First-principles data

Crystal & Space group & Method & Result \\
\hline
CaFrP & P4/nmm, No. 129 & r2SCAN+rVV10 & ⟨V_Bader⟩(Fr) 44.5 Å3; ⟨V_Bader⟩(Ca) 15.2 Å3; ⟨V_Bader⟩(P) 45.5 Å3 \\
Zr11CeO24 & Cm, No. 8 & r2SCAN & mass per unit volume 6.14 g/cm³; decomposition energy (negative if stable) 36 meV/atom; atomization energy per atom 7.45 eV per atom \\